Computed values

| Crystal | Symmetry | Method | Volume of the conventional unit cell [Å³] | Number of formula units Z | Volume per atom [Å³] |
|---|---|---|---|---|---|
| monoclinic cesium hexabromotantalate(V) (CsTaBr6) | No. 12 | PET-OMat-S (machine-learned potential) | 691.1 | 2 | 43.20 |